DFT results

CdZnTe2 in #156 by r²SCAN => unit cell volume (12 atoms) 382.5 Å³
L12 HfPt3 by r²SCAN => cell volume (Z = 1) 64.32 Å³, volume per atom 16.08 Å³
rock-salt ZrO in #225 by MS2 => volume of the unit cell (8 atoms) 95.09 Å³
Nb2AgF12 in #2 by rVV10 => unit cell volume 219.6 Å³, number of formula units Z 1
Tl4GeBi2S in #121 by SCAN+rVV10 => volume of the unit cell (Z = 2) 546.9 Å³, volume per atom 34.18 Å³
AuAg2In in #22 by r²SCAN => conventional cell volume 293.5 Å³, number of formula units Z 4
Fr2Ag3I2Br3 in #12 by PET-MAD-S 1.6 (machine-learned potential) => unit-cell volume 729.7 Å³, number of formula units Z 2
Sc5Ga3 in P63/mcm by BEEF-vdW => cell volume V (16 atoms) 339.4 Å³
InSbS2 in #123 by MACE-MPA-0 (machine-learned potential) => unit-cell volume 94.52 Å³, number of formula units Z 1
Ba3Ge4Se in #140 by r²SCAN => volume of the unit cell 1006 Å³, number of formula units Z 4, volume per atom 31.45 Å³
C12H16F6N2O4V2 in P-1 by r²SCAN+rVV10 => cell volume V (42 atoms) 384.7 Å³, volume per atom 9.160 Å³
ScAu2Ga4 in #166 by SevenNet-0 (machine-learned potential) (remark: doubtful: it relaxed to a cell whose proportions differ from the given one's by over 8%) => unit cell volume (hexagonal axes, 21 atoms) 388.4 Å³, volume per atom 18.50 Å³